{"compound": "KGaO2", "space_group": "Pna21", "method": "HSE06", "lowest optical phonon at the zone centre (negative if imaginary) [cm⁻¹]": 64.96}
{"compound": "AuGaSe2", "space_group": "P4_2/m, tetragonal", "system": "under biaxial strain of +2% in the (110) plane", "method": "HSE06", "remark": "without LO-TO splitting", "highest zone-center phonon frequency [cm⁻¹]": 285}
{"compound": "MgGa2TeSe3", "space_group": "P1", "system": "(001) surface, ending in half a plane of Ga over Te, from the bulk band edges", "method": "r2SCAN+rVV10", "surface ionization energy [eV]": 5.72}
{"compound": "Sr2FeGaO5", "space_group": "Cmc2_1, orthorhombic", "method": "HSE06", "electronic permittivity": 3.85, "refractive index": 1.96, "birefringence": 0.163, "reflectance below the gap": 0.105, "electronic polarisability [Å³ per formula unit]": 13.8}
{"compound": "Cd4MnS5", "space_group": "R3m, rhombohedral", "method": "r2SCAN+rVV10 shifted to the HSE06 gap", "refractive index at long wavelengths": 2.28, "electronic permittivity": 5.19, "refractive index at 589 nm": 2.43, "birefringence at long wavelengths": 0.014, "birefringence at 589 nm": 0.027, "onset of direct absorption at 1 per μm [eV]": 2.43}
{"compound": "4H-AlN", "space_group": "P63mc", "system": "C on N's site, site 2a at 0 0 0.31, in the growth that favours it most", "method": "r2SCAN with HSE06 band edges", "formation energy with Fermi level in mid gap [eV]": 1.52}
{"compound": "LaHf2Co2", "space_group": "I4/mmm, tetragonal", "method": "r2SCAN", "elastic constant (C11) [GPa]": 167, "elastic constant (C12) [GPa]": 99.3, "elastic constant (C13) [GPa]": 81.3, "elastic constant (C33) [GPa]": 142, "elastic constant (C44) [GPa]": 18.7, "elastic constant (C66) [GPa]": 57.3}
{"compound": "Sc3MgZr2", "space_group": "P4/mmm, tetragonal", "method": "r2SCAN", "absorption of a small sphere in water (400 to 700 nm) [μm²/μm³]": 19, "absorption of a small sphere in water (700 to 1350 nm) [μm²/μm³]": 5.5}